Within DFT (PBEsol), HfNi4Pt [F-43m, No. 216] is found to have an average DOS within approximately ±0.2 eV of the Fermi level of 1.016 states/eV per atom, a G_VRH of 110.3 GPa, an isotropic Young's modulus in the Voigt–Reuss–Hill (VRH) scheme of 285.8 GPa, a C11 of 369.2 GPa, a C12 of 164.5 GPa and a C44 of 115.9 GPa. PdNi2AgSn2 [Cmmm, No. 65] ((100) biaxial strain, ε = +2.4%) was studied in DFT (PBEsol), where its average DOS within approximately ±0.2 eV of the Fermi level equals 0.506 states/eV per atom, its strain energy equals 9.659 meV atom⁻¹ and its avg. in-plane stress (+ = tension) equals 3.818 GPa. Within r2SCAN meta-GGA, Sr2ScO4 [I4/mmm, No. 139] (remark: doubtful: the average over energy may be far from the value at the Fermi level itself, and can even change the other way) is found to have an average DOS within approximately ±0.2 eV of the Fermi level of 1.232 states/eV per atom. MoP2 [C2/m, No. 12] was studied in HSE06 hybrid DFT, where its average DOS within approximately ±0.2 eV of the Fermi level equals 0.144 states/eV per atom.